compound & symmetry & functional & result \\
\hline
ordered Hf$_2$Ge$_{0.5}$Si$_{0.5}$ & P4/mcc & DFT (r2SCAN) & density of states at the Fermi level with spin-orbit coupling 0.38 per eV per atom \\
Hf$_2$Rh$_3$Pt$_3$ & Pmmm & DFT (r2SCAN) & density of states at the Fermi level with spin-orbit coupling 0.65 per eV per atom; SOC-corrected cohesive energy 6.42 eV atom⁻¹ \\
Pt2AgSn4 & R-3m & DFT (r2SCAN) & density of states at the Fermi level with spin-orbit coupling 0.33 per eV per atom \\
AgW6Te6 & C2/m & r2SCAN+rVV10 & density of states at the Fermi level with spin-orbit coupling 0.30 per eV per atom \\